{"compound": "Ag2MgGeS4", "space_group": "I-4", "method": "r²SCAN", "constant-volume specific heat capacity at 298 K [J/g·K]": 0.409}
{"compound": "TiFeCoAl", "space_group": "F-43m", "system": "holes in the valence band", "method": "r²SCAN with spin–orbit coupling", "remark": "The undoped crystal's own electrons and holes change the coefficient by 10 μV/K or more up to 10¹⁹ per cm³ at 600 K and up to 10²⁰ at 900 K, and the second set's often at heavier doping and lower temperature too. Those values hang on the gap, and on giving electrons and holes the same relaxation time. HSE06 gives these bands a gap of 1.43 eV", "Seebeck coefficient S at T = 300 K and doping concentration 1e+18 cm⁻³ [uV/K]": 525, "Seebeck coefficient S at T = 300 K and doping concentration 1e+19 cm⁻³ [uV/K]": 329, "Seebeck coefficient S at T = 300 K and doping concentration 1e+20 cm⁻³ [uV/K]": 146, "Seebeck coefficient S at T = 300 K and doping concentration 1e+21 cm⁻³ [uV/K]": 39}
{"compound": "amorphous Zr61Ti39 oxide", "method": "r²SCAN+rVV10", "remark": "a learned potential made the glass", "harmonic specific heat at 500 K [J/g·K]": 0.625, "harmonic specific heat at 600 K [J/g·K]": 0.647}
{"compound": "Co2SnGe2", "space_group": "P-3m1", "method": "SevenNet-l3i5 (machine-learned potential)", "elastic constant C44 [GPa]": 18.57, "ν (Hill average)": 0.398, "polycrystalline longitudinal sound velocity [km s⁻¹]": 4.111, "transverse elastic wave velocity in the polycrystal [km s⁻¹]": 1.693, "Debye temperature Θ_D from the average sound velocity [K]": 227.5}
{"compound": "CaIn5", "space_group": "Cmmm", "method": "r²SCAN", "calcium 3d density of states at the Fermi energy per eV per calcium atom": 0.34, "indium 5s density of states at the Fermi energy per eV per indium atom": 0.090, "indium 5p density of states at the Fermi energy per eV per indium atom": 0.31}
{"compound": "Hf3Mn2Co7", "space_group": "R-3m", "method": "r²SCAN", "product of resistivity and electron mean free path along the least favourable axis [×10⁻¹⁶ Ω m²]": 18.4, "degree of spin polarization of the current [%]": 37}
{"compound": "Rh3SnB", "space_group": "P4/mbm", "method": "r²SCAN", "calculated SOC-corrected band gap [eV]": 0.00}
{"compound": "BaBiSb", "space_group": "P21/m", "method": "r²SCAN+rVV10", "ΔE_f [eV per atom]": -0.9}